Calculated properties

Compound & Symmetry & Functional & Result \\
\hline
S$_{4}$SbZr & No. 12 & r2SCAN+rVV10 & energy of exfoliation 16.6 meV Å⁻²; exfoliation energy 66 meV/atom; monolayer density of states at the Fermi level 0.32 per eV per atom; monolayer work function 5.99 eV; layer thickness d (between outermost atomic centres) 2.93 Å \\
Bi$_{2}$OSe$_{2}$ & No. 12 & r2SCAN+D4 & energy of exfoliation 24.6 meV Å⁻²; exfoliation energy without dispersion correction 12.26 meV Å⁻² \\
Cu2RuO5 & I4mm & r2SCAN+U+rVV10 & energy of exfoliation 11.6 meV Å⁻²; exfoliation energy without dispersion correction 2.7 meV Å⁻² \\
BiInS$_{2}$ & No. 156 & r2SCAN+rVV10 & energy of exfoliation 13.4 meV Å⁻²; exfoliation energy 46 meV/atom; exfoliation energy for a more favorable stacking order 23.2 meV Å⁻²; vacuum level shift ΔE$_{vac}$ across the layer 0.90 eV \\
CaP$_{2}$Sn$_{2}$ & No. 194 & r2SCAN+rVV10 & energy of exfoliation 10.6 meV Å⁻²; exfoliation energy 28 meV/atom; exfoliation energy for a more favorable stacking order 23.0 meV Å⁻² \\
BiBr$_{4}$Li & No. 12 & r2SCAN+rVV10 & energy of exfoliation 10.9 meV Å⁻²; exfoliation energy 52 meV/atom; exfoliation energy for a more favorable stacking order 11.9 meV Å⁻² \\
Ba$_{2}$Cu$_{2}$Ga & No. 166 & r2SCAN+rVV10 & energy of exfoliation 43.7 meV Å⁻²; exfoliation energy 139 meV/atom; exfoliation energy for a more favorable stacking order 45.6 meV Å⁻²; monolayer density of states at the Fermi level 0.70 per eV per atom; monolayer work function 2.79 eV \\
RaPb2P2 & R-3m & r2SCAN+rVV10 & energy of exfoliation 28.4 meV Å⁻²; exfoliation energy 90 meV/atom; single-layer ionisation potential 4.13 eV; depth of the monolayer conduction band minimum below the vacuum level 3.00 eV \\
Ge$_{3}$Te$_{4}$ & No. 166 & r2SCAN+rVV10 & energy of exfoliation 23.4 meV Å⁻²; exfoliation energy 47 meV/atom; monolayer density of states at the Fermi level 0.53 per eV per atom; monolayer work function 4.91 eV; layer thickness d (between outermost atomic centres) 10.53 Å \\
SiTe & C2 & r2SCAN+rVV10 & energy of exfoliation 15.5 meV Å⁻²; exfoliation energy 68 meV/atom; single-layer ionisation potential 4.46 eV \\
SSeW & No. 164 & r2SCAN+rVV10 & energy of exfoliation 23.0 meV Å⁻²; exfoliation energy 69 meV/atom; vacuum level shift ΔE$_{vac}$ across the layer 0.72 eV; layer thickness d (between outermost atomic centres) 3.23 Å; relaxation strain of the exfoliated layer 0.0 % \\
Cu$_{2}$Te$_{3}$ & No. 166 & r2SCAN+rVV10 & energy of exfoliation 33.4 meV Å⁻²; exfoliation energy 89 meV/atom; monolayer density of states at the Fermi level 0.42 per eV per atom; monolayer work function 5.17 eV; layer thickness d (between outermost atomic centres) 6.12 Å \\
CdI$_{2}$ & No. 156 & r2SCAN+rVV10 & energy of exfoliation 12.6 meV Å⁻²; exfoliation energy 66 meV/atom; single-layer ionisation potential 6.64 eV \\
C4H6CdClN3O3S & P-1 & r2SCAN+rVV10 & energy of exfoliation 37.0 meV Å⁻²; exfoliation energy 72 meV/atom; single-layer ionisation potential 7.35 eV; depth of the monolayer conduction band minimum below the vacuum level 2.96 eV \\
BaNiSr$_{3}$ & No. 107 & r2SCAN+rVV10 & energy of exfoliation 57.9 meV Å⁻²; exfoliation energy 419 meV/atom; vacuum level shift ΔE$_{vac}$ across the layer 0.13 eV; layer thickness d (between outermost atomic centres) 5.92 Å; relaxation strain of the exfoliated layer -4.1 % \\
F$_{8}$NbNi & No. 65 & r2SCAN+U+rVV10 & energy of exfoliation 27.5 meV Å⁻² \\